crystal; symmetry; functional; result; measured
Ca3Rh2As4; C2/m; r2SCAN meta-GGA; "energy above the convex hull 87 meV/atom; cohesive energy per atom 4.15 eV/atom; N(E_F) 0.34 per eV per atom; band value of the electronic specific heat coefficient 7.29 mJ/(mol K²); crystallographic density D_x 5.55 g cm⁻³"; -
Tl2Ba2CuO6; I4/mmm; r2SCAN meta-GGA; "energy above the convex hull 0.0 meV/atom; cohesive energy per atom 4.25 eV/atom; N(E_F) 0.06 per eV per atom; band value of the electronic specific heat coefficient 1.6 mJ/(mol K²); crystallographic density D_x 7.95 g cm⁻³; formation energy per atom including spin-orbit coupling -1.585 eV/atom"; density 8.06 g/cm³
Y3Pd3Ga8; Immm; r2SCAN meta-GGA; "energy above the convex hull 0.0 meV/atom; cohesive energy per atom 4.16 eV/atom; N(E_F) 0.37 per eV per atom; band value of the electronic specific heat coefficient 12.2 mJ/(mol K²); crystallographic density D_x 7.53 g cm⁻³"; -
SnTa4Se8; P63/mmc; r2SCAN meta-GGA; "energy above the convex hull 0.0 meV/atom; cohesive energy per atom 5.13 eV/atom; N(E_F) 0.29 per eV per atom; band value of the electronic specific heat coefficient 8.8 mJ/(mol K²); crystallographic density D_x 7.73 g cm⁻³; formation energy per atom including spin-orbit coupling -0.869 eV/atom"; -